Simulation summary

Task: estimate the SevenNet-0 (machine-learned potential) result for SnZrCaPbO6 (#216).
Answer: unit cell volume (Z = 4) 566.6 Å³

Task: estimate the PBE+U result for Cr2SrSiO6 (#9).
Answer: unit cell volume 502.4 Å³ and number of formula units Z 4

Task: estimate the LDA result for GaNi6Hf (#123).
Answer: unit cell volume (Z = 1) 90.60 Å³

Task: estimate the r²SCAN+D4 result for ScPrO3 (#62).
Answer: cell volume V (Z = 4) 261.2 Å³

Task: estimate the PBE+D3(BJ) result for Pt3TeSe5 (#8).
Answer: volume of the conventional unit cell 368.9 Å³, number of atoms in the cell 18 and volume per atom 20.49 Å³

Q: What does r2SCAN give for RuSrO3 (#63)?
A: The unit cell volume is 243.0 Å³ and the number of atoms in the cell is 20.

Task: estimate the AM05 result for CdSn3O4 (P3m1).
Answer: volume of the unit cell 150.0 Å³ and number of formula units Z 1

Task: estimate the PBE result for Ge3CoAs3 (#4).
Answer: cell volume V (28 atoms) 533.1 Å³

Q: What does PBEsol give for NiPtMnGe (#216)?
A: The cell volume (Z = 4) is 212.9 Å³.

Q: What does PBE+D3(BJ) give for NbSnS3Se (P3m1)?
A: The unit cell volume (Z = 1) is 127.6 Å³ and the volume per atom is 21.27 Å³.

Task: estimate the r2SCAN result for Ti2PbSiO6 (#99).
Answer: cell volume V 135.4 Å³ and number of formula units Z 1

Q: What does PBEsol give for Mo2WGe6 (#71)?
A: The unit-cell volume is 267.5 Å³ and the number of formula units Z is 2.

Q: What does PBEsol give for Zn3Pb4Se7 (#160)?
A: The cell volume (hexagonal axes, 42 atoms) is 997.0 Å³ and the volume per atom is 23.74 Å³.

Q: What does r²SCAN+rVV10 give for BaHfCl6 (P-31c)?
A: The unit cell volume (Z = 2) is 491.2 Å³.

Q: What does r2SCAN give for ZnHgCdTe3 (#44)?
A: The conventional cell volume is 396.1 Å³ and the number of formula units Z is 2.

Q: What does r2SCAN give for Cr3CuO8 (#12)?
A: The volume of the conventional unit cell is 281.3 Å³ and the number of formula units Z is 2.

Task: estimate the MS-B86bl result for YAu2Mg2 (I4/mmm).
Answer: volume of the unit cell (Z = 2) 215.7 Å³

Q: What does r²SCAN+U give for IrNiF6 (#148)?
A: The volume of the conventional unit cell (hexagonal axes) is 290.9 Å³ and the number of atoms in the cell is 24.

Q: What does PBEsol give for In5Ba2B4N4 (#187)?
A: The unit-cell volume (15 atoms) is 286.9 Å³.

Q: What does MACE-MPA-0 (machine-learned potential) give for NbTaNa2O6 (#8)?
A: The unit cell volume is 257.7 Å³, the number of formula units Z is 2 and the volume per atom is 12.88 Å³.

Task: estimate the LDA result for HgAl2Se2 (C2/m).
Answer: unit cell volume 258.7 Å³ and number of formula units Z 2

Q: What does HSE06 give for Be2Ge2AsP3 (#5)?
A: The volume of the unit cell is 287.0 Å³ and the number of formula units Z is 2.

Q: What does r²SCAN+rVV10 give for YBaSe2 (#160)?
A: The unit cell volume (hexagonal axes) is 346.1 Å³, the number of formula units Z is 3 and the volume per atom is 28.84 Å³.

Q: What does r2SCAN give for cubic ZrC?
A: The unit-cell volume (Z = 4) is 104.6 Å³ and the volume per atom is 13.07 Å³.